Calculated properties

## MnCu$_{4}$Hg$_{5}$ in P4/mmm
DFT-PBEsol results
unit cell volume (Z = 1): 161.1 Å³

## Ca$_{3}$SiSe in P3m1
rev-vdW-DF2 results
unit cell volume: 140.0 Å³
number of atoms in the cell: 5

## Cd2ZnCl6 in P-3m1
PBE+D3(BJ) results
unit cell volume: 214.6 Å³
number of atoms in the cell: 9

## YRhIn in P-62m
DFT-r2SCAN results
unit cell volume (Z = 3): 190.2 Å³